Calculated properties

| crystal | space group | functional | formation enthalpy [eV atom⁻¹] |
|---|---|---|---|
| MoSn16Ge15Si31As | P1 | r2SCAN | 0.1 |
| K2SmF5 | Pnma | r2SCAN | -3.7 |
| lithium neptunium plutonium fluoride (Li2NpPuF8) | I-4 | r²SCAN+U | -3.8 |
| Cr5Ir intermetallic | P4/mmm | PET-OMat-S (machine-learned potential) | 0.0 |